Crystal  Space group  Case  Method  Remark  Result
orthorhombic Co2PdPt  Pmmm, No. 47  -  EAM (force field)  -  lowest optical-branch frequency at the BZ center (negative for an imaginary mode) 87.42 cm⁻¹
trigonal CsF6PtRb  P-31c, No. 163  -  r2SCAN meta-GGA  -  electron mass m* in the basal (ab) plane 18 m_0; me* along c 14 m_0
Zn3CoFe8O16  P-4m2  at 600 K  r2SCAN+U  -  percentage ratio of third-order to harmonic forces under classical thermal sampling 24; Γ_4ph as a percentage of Γ_total for heat-carrying phonons 9; percentage contribution of tunneling to thermal conductivity 8
zinc-blende InP  F-43m  vacancy of In next to a vacancy of P  HSE06 hybrid DFT  shallow levels aren't counted  most positive stable net charge 1 e; lowest stable q -2 e